BLYP gives rock-salt ScP (Fm-3m) a conventional cell volume (8 atoms) of 157.2 Å³. PBEsol predicts that tetragonal AlAgO2 (I-42d) has a cell volume (16 atoms) of 199.8 Å³. rev-vdW-DF2 gives trigonal PbGe2SnTe5 (P3m1) a unit-cell volume of 272.5 Å³ and a number of formula units Z of 1. PBEsol predicts that full-Heusler GaMnCo2 has a unit cell volume (Z = 4) of 180.9 Å³. r2SCAN gives CsNaTa2O6 (Fm-3m) a unit-cell volume of 527.2 Å³ and a number of atoms in the cell of 40. PET-OMat-S (machine-learned potential) predicts that rhombohedral Al2Mn6BC (R-3m) has a unit-cell volume (hexagonal axes) of 680.3 Å³ and a number of formula units Z of 6. MACE-MPA-0 (machine-learned potential) gives orthorhombic Zn3CdO4 (Amm2) a unit cell volume of 215.8 Å³, a number of formula units Z of 2 and a volume per atom of 13.49 Å³. vdW-DF-C09 predicts that Li4AgCl5 (R3m) has a unit-cell volume (hexagonal axes, 30 atoms) of 655.5 Å³. PBEsol predicts that monoclinic NbFeO4 (P2/c) has a unit cell volume (12 atoms) of 129.6 Å³. PET-OMat-S (machine-learned potential) gives hexagonal CoSi2 (P6/mmm) a volume of the conventional unit cell (3 atoms) of 38.36 Å³ and a volume per atom of 12.79 Å³. SevenNet-0 (machine-learned potential) predicts that spinel V2MgO4 (remark: not the ground state) has a unit cell volume (56 atoms) of 627.6 Å³. PBEsol gives hexagonal InSc2S (P6_3/mmc) a cell volume V (Z = 2) of 162.1 Å³ and a volume per atom of 20.27 Å³. r2SCAN predicts that tetragonal Mg6BaSi2 (P4/mmm) has a volume of the unit cell (9 atoms) of 210.8 Å³. PBEsol gives MoNb2W5 (Cmcm) a unit cell volume (32 atoms) of 512.8 Å³. PET-OMAD-S (machine-learned potential) gives antiperovskite Sc3BPb a cell volume V of 99.15 Å³ and a number of atoms in the cell of 5. LDA gives Sc2TeSe3 (P-4m2) a conventional cell volume (6 atoms) of 125.8 Å³. rVV10 gives tetragonal Cd3P2 a volume of the unit cell (Z = 8) of 992.8 Å³. r2SCAN gives orthorhombic Zr4Ba3O11 (Cmmm) a unit cell volume of 527.8 Å³ and a number of atoms in the cell of 36. MACE-MPA-0 (machine-learned potential) gives monoclinic ZnMgGe2O6 (Cm) a cell volume V of 230.1 Å³, a number of formula units Z of 2 and a volume per atom of 11.51 Å³. r²SCAN+D3(BJ) gives triclinic Pt3STeSe4 (P1) a volume of the unit cell of 191.1 Å³ and a number of atoms in the cell of 9. GFN1-xTB (tight binding) predicts that orthorhombic NiSi2 (Pnnm) has a conventional cell volume of 93.13 Å³ and a number of formula units Z of 2. PBEsol predicts that monoclinic SnPbS2 (C2/m) has a volume of the conventional unit cell (Z = 6) of 593.5 Å³ and a volume per atom of 24.73 Å³. rVV10 predicts that triclinic C5H4N2O3Se2 (P-1) has a volume of the unit cell (32 atoms) of 375.8 Å³ and a volume per atom of 11.74 Å³. LDA gives Al2AsSb (R3m) a unit cell volume (hexagonal axes) of 306.6 Å³ and a number of atoms in the cell of 12.